YUSi₂O₈ (space group I4̄m2) by r2SCAN+U => ⟨V_Bader⟩(Y) 11.5 Å3, ⟨V_Bader⟩(U) 14.4 Å3, ⟨V_Bader⟩(Si) 2.8 Å3, ⟨V_Bader⟩(O) 14.3 Å3
MgCd₇Te₈ (space group F4̄3m), antisite cadmium on the tellurium sublattice, 16e site at (0.62, 0.62, 0.62), most favorable growth conditions for the defect by r2SCAN+rVV10 with HSE06 band edges => formation energy (EF = Eg/2) 1.98 eV
HgSn₃SbP (space group P2₁/m), (1 0 0)-oriented surface, Hg termination above Sn and SnSb by r2SCAN+rVV10 => surface energy σ 0.52 J/m^2
Ga₇AlAs₈ (space group F4̄3m) by r2SCAN+rVV10 => shear modulus 47 GPa, Young's modulus E 117 GPa
amorphous Si59C41 at 2.474 g/cm³ by r2SCAN+rVV10 (remark: a learned potential made the glass) => specific heat capacity in the harmonic approximation at 100 K 0.202 kJ/(kg K), specific heat capacity in the harmonic approximation at 150 K 0.379 kJ/(kg K), specific heat capacity in the harmonic approximation at 200 K 0.534 kJ/(kg K), specific heat capacity in the harmonic approximation at 250 K 0.660 kJ/(kg K), specific heat capacity in the harmonic approximation at 300 K 0.758 kJ/(kg K), specific heat capacity in the harmonic approximation at 400 K 0.892 kJ/(kg K)
Al₂TiBr₈ (space group Pnnm), evaluated at temperature T = 300 K by r2SCAN+U+rVV10 => phonon thermal conductivity 0.65 W m-1 K-1, isotopically pure κph 0.65 W m-1 K-1, κL at 100 nm grain size 0.57 W m-1 K-1, lattice contribution to the thermal diffusivity 0.52 mm²/s, constant-volume heat capacity 1.26 MJ/(m³ K), heat-capacity-weighted relative anharmonic linewidth (% of phonon frequency) 3.2
MnAs₃O₉ (space group C222₁) by HSE => calculated smallest valence-to-conduction band separation at the same k-point 2.23 eV
Zn₂SnSiP₄ (space group I4̄) by r²SCAN => calculated smallest valence-to-conduction band separation at the same k-point 1.76 eV, bandgap calculated with spin–orbit coupling (SOC) 1.45 eV
sulvanite Cu3NbS4 (space group P-43m) by DFT-LDA (remark: doubtful: it includes the strain energy of another functional's geometry) => formation energy per atom -0.66 eV atom⁻¹
MgMoPt₆ (space group P4/mmm), indium atom occupying a magnesium lattice site, 1 of 4 replaced by GGA-PBEsol => electronic density of states near the Fermi level (within about 0.4 eV) 0.696 states/eV per atom
AgF (space group P6₃/mmc), (0001)-oriented surface, half a plane of F termination above Ag by r²SCAN => surface energy σ 0.58 J/m^2
SrSc2In9 (space group P4/mmm) by r²SCAN => ε2 at 3 eV excluding the intraband (Drude) term 12, ε2 at 5 eV excluding the intraband (Drude) term 5.4
CaAg₂ZnF₈ (space group P1̄) by r2SCAN shifted to the HSE06 gap => long-wavelength limit of the optical refractive index n∞ 1.68, electronic contribution to the dielectric constant 2.83, n(589 nm) 1.77, Δn(λ → ∞) 0.239, birefringence at 589 nm 0.347, Abbe's number 6.3
PtAg2Cu3 (space group P-6m2) by MACE-MPA-0 (machine-learned potential) => GH 43.01 GPa, modulus of elasticity (Hill average) 115.6 GPa, C11 194.5 GPa, C12 107.5 GPa, C13 77.76 GPa, C33 200.3 GPa
La3GdO (space group Pm-3m), (111) surface by r²SCAN => surface energy σ 0.82 J/m^2
MgZn₇O₈ (space group P3m1) by HSE => aa component of the lattice thermal conductivity tensor at 300 K (phonon Boltzmann equation, DFT-HSE06) 33.28 W m-1 K-1, κ_lat along the b axis at 300 K from the phonon Boltzmann equation in HSE06 33.28 W m-1 K-1, HSE06 lattice thermal conductivity κ_lat in the c direction at 300 K from the phonon Boltzmann equation 37.09 W m-1 K-1, phonon mean-free-path at a normalised accumulated thermal conductivity of 0.5 at 300 K (Peierls–Boltzmann equation, HSE06) 206.7 nm, directionally averaged lattice thermal conductivity κL of the isotopically pure crystal at 300 K from the HSE06 phonon BTE 37.27 W m-1 K-1, HSE06-BTE ratio of four-phonon to total scattering for heat-conducting modes at T = 300 K 8.0 %
C₁₅H₂₀N₄ (space group C2/m) by r2SCAN+rVV10 => calculated smallest valence-to-conduction band separation at the same k-point 2.41 eV
HgCd₃S₄ (space group P4̄3m) by r²SCAN (remark: signs depend on the cell's orientation) => nonlinear optical coefficient d14 27.7 pm/V
La₂O₂Te (space group P6₃/mmc) by r²SCAN => mh* (ab plane) 0.65 m_0, c-axis hole mass mh,c 3.0 m_0
Hf₃WSe₅Te₃ (space group P3m1) by DFT-LDA (remark: doubtful: it includes the strain energy of another functional's geometry) => formation energy per atom -0.85 eV atom⁻¹
Zr4P3O (space group Cmmm) by DFT-LDA => electronic density of states near the Fermi level (within about 0.2 eV) 0.533 states/eV per atom
FeCo(110) [Pm3̄m]/SrH₂(100) [Pnma] junction by r2SCAN+rVV10 => shortest nearest-neighbour distance across the interface 1.69 Å, interface dipole barrier 2.20 eV
RbPd₂O₃ (space group R3̄m) by r²SCAN => electric field gradient Vzz at Rb -10.4 ×10²¹ V/m², ηQ(Rb) 0.00, absolute value of the nuclear quadrupole coupling constant of rubidium 33.6 MHz, highest-frequency Rb NQR line 16.8 MHz, electric field gradient Vzz at O -4.69 ×10²¹ V/m², ηQ(O) 1
AgZn3InS5 (space group P1), N on S's site, site 1a at 0.86 0.13 0.4 by r2SCAN with HSE06 band edges => no. of unpaired electrons for defect charge +1 0.00, no. of unpaired electrons for defect charge 0 1, no. of unpaired electrons for defect charge -1 0.00